formula & symmetry & case & method & remark & result \\
\hline
PdAu$_2$Sn$_4$ & No. 166 & +2% uniaxial deformation along [0001] & GGA-PBEsol & - & min. optical phonon freq. at Γ (imag. as negative) 27.87 1/cm \\
RbK6NaO & P1, no. 1 & - & r2SCAN meta-GGA & - & formation energy -0.38 eV atom⁻¹ \\
KCuZrCl$_6$ & No. 163 & - & HSE06 hybrid DFT & - & calculated direct band gap 2.64 eV; calculated band gap with SOC 2.61 eV \\
Zr4CSb2P & P-3m1 & - & r2SCAN meta-GGA & - & average interband contribution to Im(ε) in the 800–2500 nm range 30 \\
Ba2ZrTaO6 & P4/mmm & - & GGA-PBEsol & - & electrical resistivity at 300 K 18.0 μΩ-cm \\
InGa$_2$P$_2$As & No. 119 & (001)-plane biaxial strain: +1.2% & optB88-vdW & - & volume 23.8 Å3/atom \\
ScCo$_2$Ni$_4$ & No. 139 & - & r2SCAN meta-GGA & - & intensity reflection coefficient at 450 nm 62 %; intensity reflection coefficient at 550 nm 60 %; intensity reflection coefficient at 633 nm 61 %; intensity reflection coefficient at 650 nm 62 % \\
C$_{12}$H$_{11}$NO$_3$ & No. 2 & - & r2SCAN+rVV10 & - & 2p orbital population per N atom (occupied states) 3.7; occupied N 2p band center relative to the valence band maximum -4.56 eV \\
Ta$_2$Pt$_9$In & No. 123 & - & r2SCAN meta-GGA & - & ε$_1$ at 633 nm 20; imaginary permittivity ε″ at 633 nm 29 \\
BaLa2In2O7 & P42/mnm & K on Ba's site & r2SCAN with HSE06 band edges & further charges may be stable & number of unpaired spins in charge state 0 1; number of unpaired spins in charge state -1 0.00 \\
Co$_3$Cu & No. 123 & - & DFT-LDA & - & total magnetic moment per atom 1.15 μB per atom \\
ZnBeS$_2$ & No. 31 & - & r2SCAN meta-GGA & - & elastic tensor component C$_{11}$ 154 GPa; elastic tensor component C$_{12}$ 32.3 GPa; elastic tensor component C$_{13}$ 62.2 GPa; elastic tensor component C$_{22}$ 171 GPa; elastic tensor component C$_{23}$ 67.1 GPa; elastic tensor component C$_{33}$ 131 GPa \\
YCr$_6$P$_4$ & No. 187 & - & r2SCAN meta-GGA & - & mean Bader charge on yttrium atoms 1.72 e; mean Bader charge on chromium atoms 0.73 e; mean Bader charge on phosphorus atoms -1.52 e \\
MgGa$_6$Sn & No. 123 & - & r2SCAN meta-GGA & - & ε$_1$ at 633 nm -52; imaginary permittivity ε″ at 633 nm 25 \\
R$\bar{3}$c GaF$_3$ (01$\bar{1}$2)/I$\bar{4}$2d CuInSe$_2$ (101) heterojunction & - & - & r2SCAN+rVV10 with HSE06 band edges & - & barrier height for holes going from the film to the substrate -5.80 eV; barrier height for electrons going from the substrate to the film 1.22 eV \\
LaHS & P63/mmc & (10-11) surface & r2SCAN meta-GGA & - & surface formation energy 0.91 J m-2 \\
SrCaSb & No. 139 & - & r2SCAN meta-GGA & - & min. optical phonon freq. at Γ (imag. as negative) 66.62 1/cm \\
Co4Ni8Zn3Ga & Pm-3m & double counting: fixed, kelvin: 600 & PBEsol+DMFT at 600 K with a fixed double counting, paramagnetic & - & band gap of the paramagnetic state from DMFT 0.0 eV; largest long-lived local moment of the paramagnet along a single axis from dynamical mean-field theory 1.70 μ_B; largest DMFT instantaneous local moment m$_{inst}$ along the spin quantisation axis 1.87 μ_B \\
HgSn$_2$Bi$_2$ & No. 12 & - & r2SCAN+rVV10 & - & (ρλ)_max (worst transport axis) 12.1 ×10⁻¹⁶ Ω m² \\
amorphous Hf63Zn37 oxide & - & - & r2SCAN+rVV10 & a learned potential made the glass & density 8.264 g/cc; Young's modulus 120.763 GPa; average cation coordination 5.566; bond length (mean) 2.069 Å; per-atom formation energy -3.095 eV atom⁻¹ \\
Sr$_2$PdCu$_3$Sb$_4$ & No. 115 & 121Sb Mössbauer resonance & r2SCAN meta-GGA & - & ⟨δ⟩ relative to InSb 0.15 mm/s \\
La$_4$NiGe$_2$ & No. 11 & - & r2SCAN meta-GGA & - & DOS at E$_F$ 0.47 per eV per atom \\
MgRh$_3$In$_2$ & No. 65 & - & r2SCAN meta-GGA & - & hyperbolic window width 0.00 eV; average interband contribution to Im(ε) in the 800–2500 nm range 23 \\
AgZn$_2$AlS$_4$ & No. 121 & - & r2SCAN meta-GGA & - & phonon free energy at 50 K 41 meV/atom; phonon free energy at 100 K 37 meV/atom; phonon free energy at 200 K 20 meV/atom; phonon free energy at 298 K -6 meV/atom; phonon free energy at 600 K -128 meV/atom; phonon free energy at 1000 K -349 meV/atom \\
Pt$_3$Bi$_2$S$_2$ & No. 199 & (100) face & r2SCAN meta-GGA & - & surface formation energy 0.65 J m-2 \\
CuInV$_4$S$_8$ & No. 119 & - & r2SCAN meta-GGA & - & CBM effective mass 4.00 m_0 \\
Mg$_6$IrCu$_5$ & No. 65 & - & r2SCAN meta-GGA & - & L* (CIELAB colour) 89; color coordinate a* 0.00; yellowness (b*) 4; CIELAB chroma 4 \\
BaAg2Ga2 & P4/nmm & - & r2SCAN meta-GGA & - & 4p orbital population per Ga atom (occupied states) 2.5; gallium 4p band centre (filled states only, Fermi level at zero) -2.19 eV \\
TiNb$_4$Mn$_5$ & No. 123 & - & r2SCAN meta-GGA & - & compression modulus 223 GPa \\
YTaFe$_2$ & No. 123 & - & r2SCAN meta-GGA & - & V$_{zz}$ at the Y nucleus -9.90 ×10²¹ V/m²; η$_Q$(Y) 0.00; V$_{zz}$ at the Ta nucleus 22.8 ×10²¹ V/m²; η$_Q$(Ta) 0.00; magnitude of C$_Q$(Ta) 1747 MHz; highest Ta NQR frequency 374 MHz \\
Mn$_3$As & No. 63 & - & MS-PBEl & not the ground state; doubtful: it includes the strain energy of another functional's geometry & formation energy -0.05 eV atom⁻¹ \\
α-Si$_3$N$_4$ & No. 159 & N-site As, multiplicity 6, Wyckoff letter c, fractional position 0.0, 0.69, 0.04 & HSE06 hybrid DFT & further charges may be stable & zero-phonon transition energy for electron capture by the q = +1 defect 4.91 eV; reorganization energy for electron capture by the q = +1 defect 0.82 eV; mean phonon energy E$_{ph}$ for capture of an electron by the +1 charge state 79 meV; S (Huang–Rhys, lower bound) for e⁻ capture at q = +1 10.3; classical barrier for electron capture by multiphonon emission at a center of charge +1 5.09 eV; vertical emission energy for radiative electron capture by the +1 state 4.09 eV \\